First-principles data

Sr2YRuO6 (strontium yttrium ruthenate) [P21/c, No. 14], at 600 K by r2SCAN -> κL ∥ a (within one 100 nm grain) 1.5 W m⁻¹ K⁻¹, grain-interior phonon thermal conductivity parallel to b at 100 nm grain size 1.5 W m⁻¹ K⁻¹, intragranular κ_lat along the c axis (grain size 100 nm) 1.6 W m⁻¹ K⁻¹
BaGe(AsO4)2 [C2/m], at 300 K by r2SCAN -> κL ∥ a (within one 100 nm grain) 1.7 W m⁻¹ K⁻¹, grain-interior phonon thermal conductivity parallel to b at 100 nm grain size 3.1 W m⁻¹ K⁻¹, intragranular κ_lat along the c axis (grain size 100 nm) 1.4 W m⁻¹ K⁻¹
Ba3In2P4O16 [P21/c, No. 14], at 600 K by r2SCAN -> κL ∥ a (within one 100 nm grain) 0.81 W m⁻¹ K⁻¹, grain-interior phonon thermal conductivity parallel to b at 100 nm grain size 0.91 W m⁻¹ K⁻¹, intragranular κ_lat along the c axis (grain size 100 nm) 1.0 W m⁻¹ K⁻¹
SrMnO3 [C2221], at 300 K by r²SCAN+U -> κL ∥ a (within one 100 nm grain) 2.8 W m⁻¹ K⁻¹, grain-interior phonon thermal conductivity parallel to b at 100 nm grain size 2.9 W m⁻¹ K⁻¹, intragranular κ_lat along the c axis (grain size 100 nm) 3.2 W m⁻¹ K⁻¹
Be2La2GeO7 [P-421m, No. 113], at 300 K by r2SCAN -> κL ∥ a (within one 100 nm grain) 4.0 W m⁻¹ K⁻¹, grain-interior phonon thermal conductivity parallel to b at 100 nm grain size 4.0 W m⁻¹ K⁻¹, intragranular κ_lat along the c axis (grain size 100 nm) 3.4 W m⁻¹ K⁻¹
CoNiCa2Si4O12 [C2, No. 5], at 300 K by r²SCAN+U -> κL ∥ a (within one 100 nm grain) 4.2 W m⁻¹ K⁻¹, grain-interior phonon thermal conductivity parallel to b at 100 nm grain size 3.8 W m⁻¹ K⁻¹, intragranular κ_lat along the c axis (grain size 100 nm) 7.9 W m⁻¹ K⁻¹
PdZnO3 [R-3, No. 148], at 600 K by r2SCAN -> κL ∥ a (within one 100 nm grain) 4.3 W m⁻¹ K⁻¹, grain-interior phonon thermal conductivity parallel to b at 100 nm grain size 4.3 W m⁻¹ K⁻¹, intragranular κ_lat along the c axis (grain size 100 nm) 2.6 W m⁻¹ K⁻¹
BaSr2Ge3O9 [P-1], at 300 K by r2SCAN -> κL ∥ a (within one 100 nm grain) 1.2 W m⁻¹ K⁻¹, grain-interior phonon thermal conductivity parallel to b at 100 nm grain size 1.2 W m⁻¹ K⁻¹, intragranular κ_lat along the c axis (grain size 100 nm) 1.3 W m⁻¹ K⁻¹
BaB2S4 [P21/c, No. 14], at 600 K by r2SCAN -> κL ∥ a (within one 100 nm grain) 0.75 W m⁻¹ K⁻¹, grain-interior phonon thermal conductivity parallel to b at 100 nm grain size 1.3 W m⁻¹ K⁻¹, intragranular κ_lat along the c axis (grain size 100 nm) 1.4 W m⁻¹ K⁻¹
double perovskite UZnSr2O6, at 300 K by r2SCAN -> κL ∥ a (within one 100 nm grain) 2.2 W m⁻¹ K⁻¹, grain-interior phonon thermal conductivity parallel to b at 100 nm grain size 2.0 W m⁻¹ K⁻¹, intragranular κ_lat along the c axis (grain size 100 nm) 2.3 W m⁻¹ K⁻¹
BeHgS2 [Pna21, No. 33], at 300 K by r2SCAN -> κL ∥ a (within one 100 nm grain) 1.2 W m⁻¹ K⁻¹, grain-interior phonon thermal conductivity parallel to b at 100 nm grain size 1.3 W m⁻¹ K⁻¹, intragranular κ_lat along the c axis (grain size 100 nm) 1.3 W m⁻¹ K⁻¹
HfGeS4 [Cmc21, No. 36], at 300 K by r²SCAN+rVV10 -> κL ∥ a (within one 100 nm grain) 14 W m⁻¹ K⁻¹, grain-interior phonon thermal conductivity parallel to b at 100 nm grain size 0.66 W m⁻¹ K⁻¹, intragranular κ_lat along the c axis (grain size 100 nm) 2.7 W m⁻¹ K⁻¹
PSe [C2/m, No. 12], at 600 K by r²SCAN+rVV10 -> κL ∥ a (within one 100 nm grain) 0.34 W m⁻¹ K⁻¹, grain-interior phonon thermal conductivity parallel to b at 100 nm grain size 5.0 W m⁻¹ K⁻¹, intragranular κ_lat along the c axis (grain size 100 nm) 0.42 W m⁻¹ K⁻¹
NiPS3 (nickel thiophosphate) [C2/m, No. 12], at 600 K by r²SCAN+rVV10 -> κL ∥ a (within one 100 nm grain) 4.6 W m⁻¹ K⁻¹, grain-interior phonon thermal conductivity parallel to b at 100 nm grain size 4.4 W m⁻¹ K⁻¹, intragranular κ_lat along the c axis (grain size 100 nm) 1.0 W m⁻¹ K⁻¹
monoclinic YLiO2, at 600 K by r2SCAN -> κL ∥ a (within one 100 nm grain) 3.1 W m⁻¹ K⁻¹, grain-interior phonon thermal conductivity parallel to b at 100 nm grain size 3.0 W m⁻¹ K⁻¹, intragranular κ_lat along the c axis (grain size 100 nm) 2.8 W m⁻¹ K⁻¹
Ba7TiB6O18 [R-3, No. 148], at 300 K by r2SCAN -> κL ∥ a (within one 100 nm grain) 0.95 W m⁻¹ K⁻¹, grain-interior phonon thermal conductivity parallel to b at 100 nm grain size 0.95 W m⁻¹ K⁻¹, intragranular κ_lat along the c axis (grain size 100 nm) 1.0 W m⁻¹ K⁻¹